Calculated properties

## Nb2Si (I4/mcm)
DFT (PBEsol) results
wavenumber of the lowest-lying optical phonon at the Brillouin zone centre (negative if imaginary): 139.3 cm-1
coefficient of linear expansion at room temperature averaged over the three principal axes: 5.646 ×10⁻⁶ K⁻¹
thermodynamic Grüneisen parameter γth at room temperature: 1.474
heat capacity Cp at room temperature: 68.04 J/(mol K)
entropy at 298.15 K: 77.25 J/(mol K)

## BeSnPAs (I2_12_12_1)
DFT (r2SCAN) results
wavenumber of the lowest-lying optical phonon at the Brillouin zone centre (negative if imaginary): 93.63 cm-1
coefficient of linear expansion at room temperature averaged over the three principal axes: 5.392 ×10⁻⁶ K⁻¹
thermodynamic Grüneisen parameter γth at room temperature: 0.715
heat capacity Cp at room temperature: 84.80 J/(mol K)
entropy at 298.15 K: 102.68 J/(mol K)

## PbSi3 (Fmm2)
DFT (r2SCAN) results
wavenumber of the lowest-lying optical phonon at the Brillouin zone centre (negative if imaginary): 85.28 cm-1
coefficient of linear expansion at room temperature averaged over the three principal axes: 3.774 ×10⁻⁶ K⁻¹
thermodynamic Grüneisen parameter γth at room temperature: 0.508
heat capacity Cp at room temperature: 86.64 J/(mol K)
entropy at 298.15 K: 115.64 J/(mol K)

## MgCdGe2P4 (I-4)
DFT (r2SCAN) results
wavenumber of the lowest-lying optical phonon at the Brillouin zone centre (negative if imaginary): 82.86 cm-1
coefficient of linear expansion at room temperature averaged over the three principal axes: 4.878 ×10⁻⁶ K⁻¹
thermodynamic Grüneisen parameter γth at room temperature: 0.653
heat capacity Cp at room temperature: 175.92 J/(mol K)
entropy at 298.15 K: 217.44 J/(mol K)

## Ru2IrAg (Pmmm)
DFT (PBEsol) results
wavenumber of the lowest-lying optical phonon at the Brillouin zone centre (negative if imaginary): 116.7 cm-1
coefficient of linear expansion at room temperature averaged over the three principal axes: 8.195 ×10⁻⁶ K⁻¹
thermodynamic Grüneisen parameter γth at room temperature: 2.051
heat capacity Cp at room temperature: 99.36 J/(mol K)
entropy at 298.15 K: 136.48 J/(mol K)

## HfSeTe (F-43m)
DFT (PBEsol) results
wavenumber of the lowest-lying optical phonon at the Brillouin zone centre (negative if imaginary): 49.45 cm-1
coefficient of linear expansion at room temperature averaged over the three principal axes: 12.26 ×10⁻⁶ K⁻¹
thermodynamic Grüneisen parameter γth at room temperature: 0.919
heat capacity Cp at room temperature: 73.17 J/(mol K)
entropy at 298.15 K: 124.53 J/(mol K)

## LuNiSiN (P4/nmm)
PET-OMAD-S (machine-learned potential) results
wavenumber of the lowest-lying optical phonon at the Brillouin zone centre (negative if imaginary): 79.62 cm-1
coefficient of linear expansion at room temperature averaged over the three principal axes: 12.67 ×10⁻⁶ K⁻¹
thermodynamic Grüneisen parameter γth at room temperature: 2.022
heat capacity Cp at room temperature: 85.48 J/(mol K)
entropy at 298.15 K: 101.92 J/(mol K)